| Crystal | Symmetry | Theory | Size of the Cu NMR quadrupolar coupling C_Q [MHz] | max. NQR freq. (Cu) [MHz] |
|---|---|---|---|---|
| La2NiCu | Amm2 | r2SCAN | 26.7 | 14.5 |